First-principles data

Task: estimate the r2SCAN result for Sn2RhMgSr [P4/nmm].
Answer: closest Rh–Sn contact distance 2.62 Å, closest Mg–Sn contact distance 2.96 Å and closest Sr–Sn contact distance 3.52 Å

Q: What does r²SCAN+rVV10 give for RbTl2In3Br6 [C2/m]?
A: The closest In–Br contact distance is 3.22 Å, the closest Tl–Br contact distance is 3.29 Å and the closest Rb–Br contact distance is 3.35 Å.

Task: estimate the r2SCAN result for scheelite-type BiLiF4.
Answer: closest Li–F contact distance 1.89 Å and closest Bi–F contact distance 2.34 Å

Q: What does r²SCAN+rVV10 give for SnAgAsTe3 [P2_1/m]?
A: The closest As–Te contact distance is 2.65 Å, the closest Ag–Te contact distance is 2.77 Å and the closest Sn–Te contact distance is 3.07 Å.

Task: estimate the r2SCAN result for Rh4LaAs3 [P4/mmm].
Answer: closest Rh–As contact distance 2.43 Å and closest La–As contact distance 3.26 Å

Task: estimate the r2SCAN result for In3AuZr12 [P4/mmm].
Answer: closest Zr–Au contact distance 3.10 Å, minimum Zr–Zr interatomic distance 3.10 Å and closest Zr–In contact distance 3.14 Å

Task: estimate the r2SCAN result for CuPbP2O7 [P2_1/c].
Answer: closest P–O contact distance 1.51 Å, closest Cu–O contact distance 1.94 Å and closest Pb–O contact distance 2.49 Å

Task: estimate the r2SCAN result for Ti3CrMg2S8 [R-3m].
Answer: closest Mg–S contact distance 2.42 Å, closest Cr–S contact distance 2.46 Å and closest Ti–S contact distance 2.49 Å

Q: What does r²SCAN+U give for RhFeNa4O6 [C2]?
A: The closest Rh–O contact distance is 1.98 Å, the closest Fe–O contact distance is 2.04 Å and the closest Na–O contact distance is 2.23 Å.

Task: estimate the r2SCAN result for NiCo5Ti4 [P4/mmm].
Answer: closest Co–Ni contact distance 2.48 Å and closest Ti–Co contact distance 2.52 Å

Task: estimate the r²SCAN+U result for PuRb2O2F4 [C2/m].
Answer: closest Pu–O contact distance 1.76 Å, closest Pu–F contact distance 2.21 Å and closest Rb–F contact distance 2.86 Å

Q: What does r²SCAN+rVV10 give for Tl3BiNp2S6 [C2/m]?
A: The closest Np–S contact distance is 2.81 Å, the closest Bi–S contact distance is 2.84 Å and the closest Tl–S contact distance is 3.20 Å.

Task: estimate the r²SCAN+rVV10 result for HfY3Na3Se8 [R-3m].
Answer: closest Hf–Se contact distance 2.71 Å, closest Y–Se contact distance 2.84 Å and closest Na–Se contact distance 2.97 Å

Task: estimate the r²SCAN+U+rVV10 result for MnBr2 [R-3m].
Answer: closest Mn–Br contact distance 2.70 Å

Q: What does r2SCAN give for Rb2Zn3PdF12 [R-3m]?
A: The closest Pd–F contact distance is 1.92 Å, the closest Zn–F contact distance is 1.96 Å and the closest Rb–F contact distance is 2.91 Å.

Task: estimate the r2SCAN result for Ce2PO2 [P-3m1].
Answer: closest Ce–O contact distance 2.36 Å and closest Ce–P contact distance 2.95 Å

Task: estimate the r²SCAN+rVV10 result for Sn2LiBr6 [Pnnm].
Answer: closest Li–Br contact distance 2.75 Å and closest Sn–Br contact distance 2.82 Å

Task: estimate the r2SCAN result for RuCdO4 [P2/c].
Answer: closest Ru–O contact distance 1.79 Å and closest Cd–O contact distance 2.20 Å

Task: estimate the r2SCAN result for FePt5 [P4/mmm].
Answer: closest Fe–Pt contact distance 2.66 Å and minimum Pt–Pt interatomic distance 2.75 Å

Q: What does r2SCAN give for ordered ScMg0.5Zn0.5Au2 [R-3m]?
A: The closest Sc–Au contact distance is 2.82 Å, the closest Mg–Au contact distance is 2.83 Å and the closest Au–Zn contact distance is 2.86 Å.

Q: What does r2SCAN give for TaMn4Ni15 [P4/mmm]?
A: The closest Mn–Ni contact distance is 2.49 Å, the minimum Ni–Ni interatomic distance is 2.50 Å and the closest Ta–Ni contact distance is 2.53 Å.

Q: What does r2SCAN give for Sr2Ag3Sn [Cm]?
A: The closest Ag–Sn contact distance is 2.80 Å, the minimum Ag–Ag interatomic distance is 2.83 Å and the closest Sr–Ag contact distance is 3.29 Å.

Task: estimate the r²SCAN+rVV10 result for CuRhCl4 [P-1].
Answer: closest Cu–Cl contact distance 2.21 Å and closest Rh–Cl contact distance 2.33 Å

Task: estimate the r2SCAN result for Cu3Ag [Pmmm].
Answer: minimum Cu–Cu interatomic distance 2.47 Å and closest Cu–Ag contact distance 2.67 Å

Task: estimate the r2SCAN result for LiBe4P3 [R-3m].
Answer: closest Be–P contact distance 2.09 Å and closest Li–P contact distance 2.70 Å

Q: What does r²SCAN+rVV10 give for TiK3Br7 [Cm]?
A: The closest Ti–Br contact distance is 2.51 Å and the closest K–Br contact distance is 3.02 Å.

Q: What does r2SCAN give for TiSe2O6 [P2_1/c]?
A: The closest Se–O contact distance is 1.69 Å and the closest Ti–O contact distance is 1.92 Å.

Task: estimate the r2SCAN result for ordered NaSn0.5Ge0.5O2 [Pmn2_1].
Answer: closest Ge–O contact distance 1.75 Å, closest Sn–O contact distance 2.06 Å and closest Na–O contact distance 2.36 Å

Task: estimate the r²SCAN+rVV10 result for Bi2Ca4S [I4_1/acd].
Answer: closest Ca–S contact distance 2.59 Å and closest Ca–Bi contact distance 3.15 Å

Q: What does r2SCAN give for Sn2Mg3 [R-3c]?
A: The closest Mg–Sn contact distance is 2.91 Å.

Task: estimate the r²SCAN+rVV10 result for C4H10Cu2I2N2 [C2/c].
Answer: closest N–H contact distance 1.02 Å, closest H–C contact distance 1.09 Å, closest N–Cu contact distance 2.09 Å and closest Cu–I contact distance 2.61 Å

Q: What does r²SCAN+rVV10 give for CdMg2Sb2 [P3m1]?
A: The closest Mg–Sb contact distance is 2.85 Å and the closest Cd–Sb contact distance is 2.86 Å.